Calculated properties

r2SCAN+U predicts that Co₃O₂F₄ in P2₁, #4 has a spacing of the two lowest conduction bands in the spin channel of the CBM of 0.00 eV, a m*_DOS,h of 15 m0 and an effective density of states at the valence band edge at 300 K of 1.5e+21 per cm³.